[DFT-HSE06] monoclinic zirconia (P2_1/c), Ga–C defect pair (Ga_Zr–C_O) (remark: the host may rearrange around C_O–Ga_Zr(+5); C_O–Ga_Zr(+5) may not be converged): total spin moment for q = +5 = 0 μB
[DFT-r2SCAN] Co3Sb4O6F6 (R3): antiferromagnetic ordering temperature = 99 K, T_MFA = 160 K, paramagnetic Curie–Weiss temperature = -172 K, width of the magnon spectrum = 28 meV, maximum spin-wave velocity = 10 km s⁻¹
[DFT-r2SCAN] (001)-oriented Cu2MgSiSeS3 surface (Cm), terminated by a half-occupied layer of Cu over 2 S, from the bulk band edges: surface IP = 4.9 eV
[DFT (LDA)] Sc3GaO, (110) film, about 13 Å thick (on the ordered crystal's own axes): DOS within ~0.2 eV of EF = 0.893 states/eV per atom